Calculated properties

## Ca3VCl8 (R-3m)
r2SCAN+U+rVV10 results
me* in the ab plane: 2.0 m_e
electron effective mass along c: 3.0 m_e

## Ba7Fe(BO3)6 (R-3)
r2SCAN+U results
bulk modulus B0: 66 GPa

## Be1 C1 N2 (Cm)
r2SCAN+rVV10 results
bulk modulus divided by modulus of rigidity: 1.55
compressional wave velocity: 9.86 km/s
shear sound velocity: 5.81 km/s
average sound velocity: 6.44 km/s
Debye temperature: 926 K
glass limit of κ_lat: 2.8 W/mK

## Au1 Rh2 Zr1 (P4/mmm)
r2SCAN meta-GGA results
volume dependence of the magnetic moment, ∂ln m/∂ln V: 5.11
hydrostatic bulk modulus: 209 GPa

## InAlAs2 (R3m), In vacancy, in the growth that favours it most
r2SCAN+rVV10 with HSE06 band edges results
remark: further charges may be stable
E_form at the VBM (q = -3): 4.69 eV

## Ga6 Mg2 Pt1 (C2/m)
r2SCAN meta-GGA results
stiffness matrix element C44: 18.7 GPa
stiffness matrix element C55: 16.3 GPa
stiffness matrix element C66: 5.0 GPa
stiffness matrix element C15: 7.6 GPa
stiffness matrix element C25: -7.4 GPa
stiffness matrix element C35: -1.0 GPa

## Fe1 Ru5 V4 (P4/mmm)
r2SCAN meta-GGA results
bulk modulus B0: 247 GPa

## orthorhombic CoTe₂ (Pnnm), j: 0.4, double counting: fixed, bands: r2scan, kelvin: 600
r2SCAN+DMFT at 600 K with J = 0.4 eV and a fixed double counting results
minimum of the magnetic-ion character at the VBM and at the CBM (DMFT, 0 if gapless or if the gap is set by a wide band): 0.00 %

## Fe1 Ir2 Ti1 (P4/mmm)
r2SCAN meta-GGA results
unscreened Drude plasma frequency ħω_p: 4.12 eV
minimum Drude plasma frequency over polarization directions: 3.57 eV
lowest plasmon frequency: 12.16 eV
solar absorptance of an opaque sample: 40 %
visible transmittance T_vis at a film thickness of 10 nm: 12 %
bandwidth of hyperbolic dispersion: 0.00 eV

## amorphous 50Al₂O₃·46.2HfO₂·3.8Ta₂O₅
r2SCAN+rVV10 results
remark: a learned potential made the glass
volumetric mass density: 5.858 g/cc
Young's modulus: 156.108 GPa
average cation coordination number: 5.256
mean nearest-neighbour bond distance: 1.931 Å
energy of formation from the elements: -3.370 eV/atom

## Sc2MgS (R3m)
r2SCAN meta-GGA results
mean Bader charge on scandium atoms: 1.19 e
mean Bader charge on magnesium atoms: -0.57 e
mean Bader charge on sulfur atoms: -1.81 e

## MgCuO2 (Cmme), +3% uniaxial strain along [010], other dimensions held
SevenNet-0 (machine-learned potential) results
lowest Γ-point phonon frequency excluding acoustic modes (imaginary reported as negative): 106.0 cm⁻¹